crystal; symmetry; case; expt.; method; result
K2Au2ZrTe4; C222, no. 21; -; -; r2SCAN+rVV10, harmonic, at constant volume; harmonic vibrational heat capacity at 298 K calculated with r2SCAN 218.7 J/(mol K)
YbRhH3; Pm-3m; element: Rh; -; PBEsol, harmonic; "upper bound over lower bound of the lowest phononic bandgap from DFT-PBEsol (taken as 1 without a gap) 2.67; PBEsol zero-point energy 107.8 meV/atom; S_vib (298 K, PBEsol) 95.0 J/(mol K); octahedral tilt mode frequency (PBEsol, negative if imaginary) 493 cm-1; PBEsol rhodium phonon band center 142 cm-1; rhodium mean force constant ⟨F⟩ calculated with PBEsol 163 N/m"
LiMgPdSn; F-43m, no. 216; -; -; DFT-PBEsol; "lowest zone-centre optic mode frequency (negative when imaginary) 129.8 cm-1; isotropically averaged linear thermal expansion coefficient (TEC) at room temperature 17.24 ppm/K; Grüneisen coefficient at a temperature of 300 K 1.875; Cp at room temperature 94.76 J/(mol K); S_298.15 128.52 J/(mol K)"
Ca3N2; R-3c; -; Ca3N2 (Ia-3): heat capacity = 113 J/(mol K) (single crystal, 298 K); r2SCAN, quasi-harmonic to first order, at constant pressure; CP (r²SCAN, T = 300 K) 108.5 J/(mol K)
W; Im-3m; -; linear thermal expansion coefficient = 4.4 10⁻⁶/K (293 to 373 K, wire), Grüneisen parameter = 1.62 (bcc, 298 K, from expansion, compressibility and heat capacity), heat capacity = 24.3 J/(mol K) (300 K), standard entropy = 7.8 cal/(mol K) (Na type (bcc), 298 K); PET-OMAD-S (machine-learned potential); "isotropically averaged linear thermal expansion coefficient (TEC) at room temperature 5.177 ppm/K; Grüneisen coefficient at a temperature of 300 K 1.819; Cp at room temperature 24.00 J/(mol K); S_298.15 33.81 J/(mol K)"
FrRb2GeF7; P4/mbm; element: Rb; -; r2SCAN, harmonic, at constant volume; harmonic vibrational heat capacity at 298 K calculated with r2SCAN 239 J/(mol K)
IrPt3; Pm-3m; -; -; PET-OMAD-S (machine-learned potential); "isotropically averaged linear thermal expansion coefficient (TEC) at room temperature 6.511 ppm/K; Grüneisen coefficient at a temperature of 300 K 2.128; Cp at room temperature 97.60 J/(mol K); S_298.15 153.52 J/(mol K)"
alpha-Ta2C; P-3m1, no. 164; at p = 3 GPa; Ta2C (P-3m1) at ambient pressure: linear thermal expansion coefficient = 7.8 10⁻⁶/K, heat capacity = 60.95 J/(mol K) (298.15 K); DFT-PBEsol; "lowest zone-centre optic mode frequency (negative when imaginary) 131.6 cm-1; isotropically averaged linear thermal expansion coefficient (TEC) at room temperature 3.956 ppm/K; basal-plane linear expansion coefficient α⊥ at room temperature 4.111 ppm/K; CTE ∥ c at room temperature 3.646 ppm/K; Grüneisen coefficient at a temperature of 300 K 1.391; Cp at room temperature 59.58 J/(mol K)"